{"formula": "tetragonal Tl2InTaS4", "sg": "No. 121", "xc": "r2SCAN+rVV10", "calculated bandgap energy [eV]": 2.22}
{"formula": "tetragonal K2BeSnS4", "sg": "No. 121", "xc": "GW (G₀W₀@r2SCAN)", "calculated bandgap energy [eV]": 4.30}